With GGA-PBEsol, we obtain for the (11-20) facet of Ba₂Rh₂Zn (R-3m, #166) (film 8.9 angstroms in thickness) a surface energy of 0.68 J/m2.

With DFT-LDA, we obtain for the (100) facet of AgCu₃ (P4/nmm, #129) (film 8.2 angstroms in thickness) (remark: doubtful: it includes the strain energy of another functional's geometry) a surface energy of 2.09 J/m2.

With r2SCAN meta-GGA, we obtain for the (100) facet of W₂Ga₅ (P4/mbm, #127) (top layer a half layer of Ga, then Ga and W) a surface energy of 1.45 J/m2.

In experiments on Sn (phase not stated), the mean surface energy is 0.68 J/m² (at melting point). Calculations on the (001) surface of bct Sn (I4/mmm) (21.9 Å film) with r2SCAN meta-GGA yield a surface energy of 0.28 J/m2.

With r2SCAN meta-GGA, we obtain for the (010) facet of Mg₈Rh₂Pd (C2/m, #12) (top layer Mg₈Rh₂Pd, then Mg₈Rh₂Pd) a surface energy of 1.04 J/m2.

Calculations on the (10-14) facet of Sc₂NS (R-3m, #166) with r2SCAN meta-GGA yield a surface energy of 0.89 J/m2.

With r²SCAN+rVV10, we obtain for the (102) facet of stannite Ag₂ZnGeS₄ a surface energy of 0.59 J/m2.

With r2SCAN meta-GGA, we obtain for the (110) facet of LiSbF₄ (lithium tetrafluoroantimonate) (P2₁3, #198) (top layer F, then Li) a surface energy of 0.38 J/m2.

Calculations on the (010) facet of Au₃In₂Sn (P2₁/m, #11) (film 5.8 angstroms in thickness) with HSE03 (remark: doubtful: it includes the strain energy of another functional's geometry) yield a surface energy of 0.56 J/m2.

With r2SCAN meta-GGA, we obtain for the (101) surface of BeGeB2N4 (I-42m) a surface energy of 2.57 J/m2.

With r²SCAN+rVV10, we obtain for the (001) facet of C₄N₄S₃ (P2₁/m, #11) a surface energy of 0.14 J/m2.

Calculations on the (101) facet of scheelite-type yttrium orthovanadate (I4₁/a, #88) (film 13.7 angstroms in thickness) with AM05 (remark: doubtful: it includes the strain energy of another functional's geometry) yield a surface energy of 0.95 J/m2.